DFT (r2SCAN) run on ZnO (10-10)/OsB2 interface finished: specific interfacial energy = 1.68 J/m²
DFT (r2SCAN) run on SrCa2YS4 (space group P2/m) finished: D(EF) = 0.23 per eV per atom
r²SCAN+rVV10 run on Sr4SbP2 (space group I-42d) finished: average volume per atom = 30.4 A^3/atom
MACE-MPA-0 (machine-learned potential) run on ordered Cd0.5Mg0.5Te (space group Pmm2) finished: minimum optical phonon frequency ω_min at the Γ point (imaginary modes negative) = 25.93 1/cm
r²SCAN+rVV10 run on La2YFeBi (space group P4/mmm), 57Fe Mössbauer spectroscopy finished: Fe isomer shift δ (vs. α-Fe) = -0.36 mm/s, Mössbauer quadrupole splitting of iron = -1.61 mm/s, principal EFG component Vzz at the Fe site = -9.66 ×10²¹ V/m², asymmetry parameter η of the Fe EFG tensor = 0.00
r²SCAN+U run on NaCeSn2Cl8 (space group P-1) finished: shortest Sn–Cl distance = 2.56 Å, shortest Ce–Cl distance = 2.77 Å, shortest Na–Cl distance = 2.85 Å
DFT (r2SCAN) run on YbMnIrGe2 (space group I-4m2) finished: principal EFG component Vzz at the Mn site = -1.11 ×10²¹ V/m², asymmetry parameter η of the Mn EFG tensor = 0.93, magnitude of the Mn quadrupole coupling constant = 8.89 MHz, highest-frequency Mn NQR line = 2.38 MHz, principal EFG component Vzz at the Ge site = 5.40 ×10²¹ V/m², asymmetry parameter η of the Ge EFG tensor = 0.83
r²SCAN+rVV10 run on C18H22N2O4 (space group P-1) finished: n(N 2p) per atom summed over filled states = 3.6, centre of gravity of the occupied N 2p states with respect to the top of the valence band = -3.73 eV
r²SCAN+rVV10 run on MgSnP (space group C2/m) finished: fraction of incident sunlight absorbed by an opaque specimen = 66 %, fraction of daylight transmitted by a 10-nm-thick film = 50 %, energy width ΔE of the hyperbolic window = 0.00 eV, mean imaginary part of the interband dielectric function from 800 to 2500 nm = 4.5
EAM (force field) run on Ag5Cu (space group Pmmm) finished: average volume per atom = 16.4 A^3/atom
GW (G0W0@HSE06) run on LiZn2ScO4 (space group Ama2) finished: calculated band gap Eg = 5.04 eV
DFT (r2SCAN) run on Nb10Si6C (space group P-31m) finished: principal EFG component Vzz at the Si site = 3.87 ×10²¹ V/m², asymmetry parameter η of the Si EFG tensor = 0.77, principal EFG component Vzz at the C site = -0.34 ×10²¹ V/m², asymmetry parameter η of the C EFG tensor = 0.00
r²SCAN+SOC run on SnSb2Te4 (space group R-3m), electrons (remark: The undoped crystal's own electrons and holes change the coefficient by 10 μV/K or more up to 10¹⁸ per cm³ at 300 K, up to 10¹⁹ at 600 K and up to 10²⁰ at 900 K, and the second set's often at heavier doping and lower temperature too. Those values, of which some even have their sign reversed, hang on the gap, and on giving electrons and holes the same relaxation time. r2SCAN usually makes a gap too narrow. HSE06 gives these bands a gap of 0.12 eV) finished: maximum PF/τ at 300 K with a Seebeck coefficient of at least 100 μV/K in magnitude = 3.8 ×10¹⁰ W/(m K² s)
DFT (r2SCAN) run on Y3Mg3PtCuGa (space group P-6) finished: shear modulus = 28.2 GPa, Young's modulus (Y) = 74.5 GPa, Poisson ratio (ν) = 0.32, calculated density = 5.66 g/cc, incompressibility K = 69.4 GPa, A^U = 1.5
r²SCAN+rVV10 run on TbPSe4 (space group P-1) finished: shortest P–Se distance = 2.16 Å, shortest Tb–Se distance = 2.85 Å
r²SCAN+rVV10 run on LiSbO2 (space group P21/c) finished: shortest Sb–O distance = 1.89 Å, shortest Li–O distance = 1.91 Å
r²SCAN+U run on CuMgCoF6 (space group C2/c), at 600 K finished: κL ∥ a (within one 100 nm grain) = 2.2 W/mK, single-grain lattice thermal conductivity κl (b axis, 100 nm grain) = 1.9 W/mK, c-axis lattice thermal conductivity of a single 100 nm grain = 1.6 W/mK
DFT (PBEsol) run on NbAu2Co (space group P4/mmm) finished: average volume per atom = 15.4 A^3/atom
DFT (r2SCAN) run on Sc4PtGe3 (space group Pmm2) finished: absorptive part of the interband relative permittivity at 3 eV = 12, absorptive part of the interband relative permittivity at 5 eV = 9.8
DFT (r2SCAN) run on Ti3Si4C7 (space group R3m), +2% biaxial strain in the (10-10) plane finished: c = 56.75 Å, calculated density = 3.409 g/cc, mean nearest-neighbour distance = 1.939 Å, shortest center-to-vertex distance in the Ti coordination polyhedron = 1.989 Å, maximum first-shell bond length around titanium = 2.125 Å, ε⊥ (normal to the (10-10) plane) = -1.022 %
DFT (r2SCAN) run on Ni3Si (space group Pm-3m), dilute-limit As incorporation (remark: it replaces Si; with a chemical potential of -1.75 eV for the replaced atom) finished: ΔH_sol (elemental solute reference) = -0.55 eV
DFT (r2SCAN) run on SrRh2GeAs (space group I4mm) finished: K0 = 77 GPa
r²SCAN shifted to the HSE06 gap run on TlSmW2O8 (space group C2/c) (remark: 4f levels left out) finished: E_onset (direct absorption, α = 1/μm) = 4.61 eV, calculated absorption onset energy minus bandgap = 0.19 eV, E_onset (direct absorption, α = 10/μm) = 4.82 eV, absorption coefficient at 589 nm from direct transitions = 0.00 per μm, theoretical maximum power conversion efficiency of a 0.5 μm thick solar cell from direct absorption = 0.0 %
r²SCAN+rVV10 run on Sr4Bi2S (space group Cmce) finished: distance to the convex hull = 58 meV/atom, cohesive energy of the solid = 3.73 eV/atom, calculated density = 5.07 g/cc, formation energy with SOC = -1.434 eV/atom
r²SCAN+rVV10 with HSE06 band edges run on KSb (space group P21/c), Se_Sb center, site 4e at 0.32 0.6 0.29 finished: zero-phonon line (ZPL) for electron capture at q = +1 = 0.69 eV, Franck–Condon relaxation energy on electron trapping by the +1 charge state = 0.32 eV, mean phonon energy of the q → q − 1 electron-capture transition with q = +1 = 12 meV, lower bound on the Huang–Rhys factor S for electron capture in charge state +1 = 26.9, classical nonradiative multiphonon (NMP) barrier for electron capture in charge state +1 = 0.11 eV, luminescence band maximum for radiative capture of an electron by the defect with charge +1 = 0.38 eV
DFT (r2SCAN) run on Sr2ZrPt7Ge3 (space group I-4m2) finished: ε1 at 633 nm = 0.34, imaginary part of the dielectric function at 633 nm = 25
hybrid DFT (HSE06) run on LaEuPo2 (space group P4/mmm) finished: calculated band gap Eg = 0.00 eV
r²SCAN+rVV10 run on Tl2HgS2 (space group P-1) finished: average volume per atom = 28.2 A^3/atom
DFT (r2SCAN) run on Lu2OS2 (space group P21/c), at 5 GPa finished: calculated min. direct gap = 3.101 eV
DFT-LDA run on Mo2W2PdPt7 (space group Pmm2), +1.5% biaxial strain in the (001) plane finished: density of states N(E) averaged over approximately EF ± 0.4 eV = 0.587 states/eV per atom
DFT (r2SCAN) run on YMgSn2 (space group I-42m) finished: mean E_vac for a set of vacancies = 1.11 eV
r²SCAN+rVV10 run on CdAs2 (space group P21/c) finished: K/G = 2.49, longitudinal sound velocity = 3.79 km s⁻¹, transverse acoustic velocity = 1.94 km s⁻¹, vm = 2.17 km s⁻¹, Debye temperature = 215 K, minimum lattice thermal conductivity = 0.47 W/mK